DFT results

compound, symmetry, case, functional, remark, result
Ce6Mg23C, Fm-3m, -, r²SCAN, -, Ce 5d orbital occupancy per atom 2.7; Ce 5d-band center vs. E_F (occupied states) -1.31 eV; Ce 4f orbital occupancy per atom 1.1; Ce 4f-band center vs. E_F (occupied states) -0.46 eV; C 2p orbital occupancy per atom 3.1; C 2p-band center vs. E_F (occupied states) -1.98 eV
MoIr5Al4, P4/mmm, "Al_Mo^×, supercell of 40 atoms", GGA-PBEsol, -, density of states within about 0.4 eV of the Fermi energy 0.304 states/eV per atom
Ba4As, Cm, -, r²SCAN+rVV10, -, Ba 5p orbital occupancy per atom 6.0; Ba 5p-band center vs. E_F (occupied states) -14.59 eV; As 4s orbital occupancy per atom 1.9; As 4s-band center vs. E_F (occupied states) -10.09 eV; As 4p orbital occupancy per atom 5.0; As 4p-band center vs. E_F (occupied states) -2.24 eV
ScZnPS, P3m1, -, HSE, -, calculated VBM–CBM gap 1.33 eV
ZnCoMnF6, P-31c, -, r²SCAN+U, -, m*_DOS (electrons) 0.34 m₀; N_c at 300 K 5e+18 cm⁻³; spacing of the two lowest conduction bands in the spin channel of the CBM 0.19 eV; energy distance to the bottom of the conduction band of opposite spin 0.32 eV; m_h 4.1 m₀; hole density-of-states effective mass 4.2 m₀
rhombohedral TlErS2(0001)/cubic ZnSe(111)A heterojunction, -, -, r²SCAN+rVV10 with HSE06 band edges, 4f levels left out, valence-band offset (TlErS2 minus ZnSe) 1.20 eV; conduction-band offset (TlErS2 minus ZnSe) 0.67 eV
CeIrGe3 (100) surface, I4mm, d_slab = 4.4 Å, GGA-PBEsol, -, average nearest-neighbor distance ⟨d_NN⟩ 2.580 Å; film thickness measured between the outermost atomic centers 3.089 Å; min. internuclear distance 2.460 Å
Hf2Zn3In3, Pmmm, -, r²SCAN, -, reflectivity (450 nm) 58 %; reflectivity (550 nm) 56 %; reflectivity (633 nm) 55 %; reflectivity (650 nm) 55 %
NiPt6Al2, Fmmm, -, r²SCAN, -, 44 component of the elastic stiffness tensor in Voigt notation 82.5 GPa; 55 component of the elastic stiffness tensor in Voigt notation 138 GPa; 66 component of the elastic stiffness tensor in Voigt notation 92.0 GPa
BaCu2Bi2, P4/nmm, -, r²SCAN+rVV10, -, density of states at the Fermi energy 0.31 per eV per atom
ZnHf4N3, P63/mmc, -, HSE, -, calculated VBM–CBM gap 0.00 eV
BaAuP, I-4m2, -, HISS, -, bulk elastic modulus 64 GPa